DFT results

At the r2SCAN level, B2CN in P-4m2 shows a crystallographic density Dx of 3.15 g/cm³, a decomposition energy ΔEd (compound minus competing phases) of 325 meV/atom, a cohesive energy of 6.60 eV/atom and a total DOS at the Fermi energy of 0.14 per eV per atom.
At the LDA level, Sc2InN3 in Immm shows a calculated smallest direct gap of 1.530 eV.
As measured, BN (F-43m) has a band gap of 6.0 eV (cubic (zincblende), indirect). At the PBE level, BN in F-43m shows a calculated Eg of 4.54 eV.
At the r2SCAN level, the (100) surface of ZnMo6S8 in P1 shows a surface formation energy of 0.44 J/m².
At the r2SCAN level, Cs₂Pb₂O₅ in C2/m shows a volume per atom of 21.9 Å³ per atom.
At the Boltzmann equation in PET-MAD, on a structure that the potential relaxed and DFT didn't level, LiTcN₂ in P6₃/mmc (temperature: 300) shows a relative coherence contribution to the lattice thermal conductivity at 300 K (BTE, machine-learned potential) of 1 %, a proportion of heat-carrying phonon scattering due to 4-phonon interactions at 300 K (Peierls-Boltzmann equation, machine-learning force field) of 17 % and a mean free path above which phonons carry half of the heat at 300 K (Boltzmann transport, machine-learned potential) of 29.1 nm.
According to HSEsol, Tl₃NbSe₄ in I4̄3m has a calculated Eg (direct) of 2.55 eV, a crystallographic density Dx of 7.11 g/cm³ and a decomposition energy ΔEd (compound minus competing phases) of 0 meV/atom.
According to WC, B1 NaBr (-1.5% biaxial strain in the (110) plane) has a CBM effective mass of 0.31 m_e.